With r²SCAN + spin-orbit coupling, we obtain for Cu2O (Fd-3m) (remark: The undoped crystal's own electrons and holes change the coefficient by 10 μV/K or more up to 10¹⁸ per cm³ at 900 K, and the second set's often at heavier doping and lower temperature too. Those values hang on the gap, and on giving electrons and holes the same relaxation time. r2SCAN usually makes a gap too narrow. HSE06 gives these bands a gap of 2.55 eV) a undoped Seebeck coefficient (600 K) of -272 μV/K and a undoped Seebeck coefficient (900 K) of -198 μV/K.

Calculations on η-Ta2N3 with r²SCAN + spin-orbit coupling (remark: The undoped crystal's own electrons and holes change the coefficient by 10 μV/K or more up to 10²¹ per cm³ at 300 K, up to 10²¹ at 600 K and up to 10²¹ at 900 K, and the second set's often at heavier doping and lower temperature too. Those values hang on the overlap, and on giving electrons and holes the same relaxation time. r2SCAN can close a real gap. HSE06 gives these bands no gap) yield a undoped Seebeck coefficient (300 K) of 5 μV/K, a undoped Seebeck coefficient (600 K) of 11 μV/K and a undoped Seebeck coefficient (900 K) of 17 μV/K.

Calculations on CuGaSeS (#24) with r²SCAN + spin-orbit coupling (remark: The undoped crystal's own electrons and holes change the coefficient by 10 μV/K or more up to 10¹⁸ per cm³ at 900 K, and the second set's often at heavier doping and lower temperature too. Those values hang on the gap, and on giving electrons and holes the same relaxation time. r2SCAN usually makes a gap too narrow. HSE06 gives these bands a gap of 1.72 eV) yield a undoped Seebeck coefficient (a, 600 K) of -548 μV/K, a undoped Seebeck coefficient (a, 900 K) of -362 μV/K, a undoped Seebeck coefficient (b, 600 K) of -544 μV/K, a undoped Seebeck coefficient (b, 900 K) of -359 μV/K, a undoped Seebeck coefficient (c, 600 K) of -542 μV/K and a undoped Seebeck coefficient (c, 900 K) of -368 μV/K.

With r²SCAN + spin-orbit coupling, we obtain for barium ditelluride (BaTe2) (#62) (remark: The undoped crystal's own electrons and holes change the coefficient by 10 μV/K or more up to 10¹⁸ per cm³ at 600 K and up to 10¹⁹ at 900 K, and the second set's often at heavier doping and lower temperature too. Those values, of which some even have their sign reversed, hang on the gap, and on giving electrons and holes the same relaxation time. r2SCAN usually makes a gap too narrow. HSE06 gives these bands a gap of 0.76 eV) a undoped Seebeck coefficient (300 K) of -226 μV/K, a undoped Seebeck coefficient (600 K) of -146 μV/K and a undoped Seebeck coefficient (900 K) of -122 μV/K.